First-principles data

| Compound | Space group | Functional | Result |
|---|---|---|---|
| Cd2GaAlSb2Te2 | Pm | r²SCAN+rVV10 | heat of formation -0.3 eV atom⁻¹ |
| Sr3NiInO6 | P21/c | r²SCAN+U | E_VBM − E_VBM(opposite spin) 0.69 eV; E_CBM(opposite spin) − E_CBM 1.56 eV |